With PBEsol, we obtain for As1 P1 Rb2 Zn2 (P3m1) a unit cell volume (6 atoms) of 174.5 Å³.

Calculations on N2 Ti1 Zr1 (C2/m) with PET-OMat-S (machine-learned potential) yield a unit cell volume of 175.7 Å³, a number of formula units Z of 4 and a volume per atom of 10.98 Å³.

With r²SCAN+U, we obtain for Cu2 Fe3 O24 P6 Te1 (P1) a cell volume of 444.6 Å³ and a number of formula units Z of 1.

Calculations on BaSrSTe (R3m) with rSCAN yield a cell volume V (hexagonal axes) of 422.0 Å³ and a number of formula units Z of 3.

Calculations on Hf15Ti4C16As4 (R-3m) with r²SCAN+rVV10 yield a cell volume (hexagonal axes, 117 atoms) of 1565 Å³.

With PET-OMAD-S (machine-learned potential), we obtain for Mo1 Se6 W1 (P4mm) a unit cell volume (8 atoms) of 256.7 Å³.

Calculations on selenium(IV) oxide (C2/c) with optB88-vdW (remark: doubtful: it relaxed to a cell whose proportions differ from the given one's by over 8%) yield a conventional cell volume (Z = 4) of 186.4 Å³.

Calculations on Cu1 K1 Li2 Mo2 O8 (P-3) with r2SCAN yield a conventional cell volume (Z = 1) of 180.5 Å³.

With r2SCAN, we obtain for Ge1 Ru1 Si1 (P4/nmm) a unit cell volume (Z = 2) of 90.82 Å³.

Calculations on CuAgCdSnS2Te2 (C2) with HSE06 yield a conventional cell volume (Z = 2) of 437.5 Å³ and a volume per atom of 27.34 Å³.

Calculations on Ni2 Pb1 V1 (Cmmm) with r2SCAN yield a unit cell volume of 265.0 Å³ and a number of formula units Z of 4.

Calculations on Al1 B3 Ga2 (P-3) with r2SCAN yield a volume of the conventional unit cell (72 atoms) of 877.7 Å³ and a volume per atom of 12.19 Å³.

Calculations on Mg1 Na2 Se4 Sn1 (I-4) with PET-OMAD-S (machine-learned potential) (remark: doubtful: it relaxed to a cell whose proportions differ from the given one's by over 8%) yield a cell volume (16 atoms) of 457.6 Å³.

With r2SCAN, we obtain for rock-salt niobium mononitride a unit cell volume (8 atoms) of 88.06 Å³ and a volume per atom of 11.01 Å³.

With r2SCAN, we obtain for Pb4 S1 Sn1 Te4 (R3m) a cell volume (hexagonal axes) of 978.8 Å³ and a number of formula units Z of 3.

With r2SCAN, we obtain for S4 Te1 Zn5 (P3m1) a unit cell volume (20 atoms) of 425.4 Å³.

With PBEsol, we obtain for O6 Ti2 Zr1 (Cm) a unit cell volume (18 atoms) of 205.8 Å³.

Calculations on Sb1 Te1 Th1 (P4/nmm) with r2SCAN yield a conventional cell volume of 181.6 Å³, a number of formula units Z of 2 and a volume per atom of 30.27 Å³.

Calculations on Sb2Te2Se (Immm) with PBEsol yield a cell volume V (Z = 2) of 303.8 Å³ and a volume per atom of 30.38 Å³.

Calculations on Fe1 K1 Mn1 P2 (Cmme) with r²SCAN+rVV10 yield a unit-cell volume (Z = 4) of 403.4 Å³ and a volume per atom of 20.17 Å³.

With r²SCAN+rVV10, we obtain for Cl4 Fr1 Sb1 (C2/m) a cell volume V (Z = 4) of 746.4 Å³.

With r²SCAN+rVV10, we obtain for Ra3In2O5I2 (I4/mmm) a unit cell volume of 543.4 Å³, a number of formula units Z of 2 and a volume per atom of 22.64 Å³.

With r2SCAN, we obtain for Ba2 F6 Hf1 O1 (C2/c) a unit cell volume (40 atoms) of 604.4 Å³.

With vdW-DF2, we obtain for Sc3 Sn1 (Pm-3m) a unit cell volume (4 atoms) of 95.25 Å³.